First-principles data

- BaSr₂RuO₅ (space group Immm): r2SCAN magnetic moment per atom 0.00 μB/atom
- HgTe5 (space group P3221): r2SCAN magnetic moment per atom 0.00 μB/atom
- Fe (elemental iron) (space group Fm3̄m), (111) face, 9.8 Å slab: rMS-RPBEl (remark: doubtful) magnetic moment per atom 2.77 μB/atom
- IrNi5 (space group Cmmm), -2.25% biaxial strain in the (010) plane, other dimensions held: BEEF-vdW magnetic moment per atom 0.58 μB/atom
- VPt₂SSe₅ (space group P3m1): rVV10 magnetic moment per atom 0.14 μB/atom
- Li2PbPuCl8 (space group P-1): r²SCAN+rVV10 magnetic moment per atom 0.33 μB/atom
- Rb₂NiIO₆ (space group C2/m): r2SCAN magnetic moment per atom 0.00 μB/atom
- Gd₂SnS₅ (space group Pbam): r2SCAN magnetic moment per atom 0.00 μB/atom
- Fe₄Co₃B₂ (space group P4/mmm): r2SCAN magnetic moment per atom 1.67 μB/atom
- NaFe₂Sb₂ (space group I4/mmm): PBEsol magnetic moment per atom 0.82 μB/atom
- B2 zirconium cobalt: r²SCAN+rVV10 magnetic moment per atom 0.49 μB/atom
- CrTi2F9 (space group C2): r²SCAN+U magnetic moment per atom 0.08 μB/atom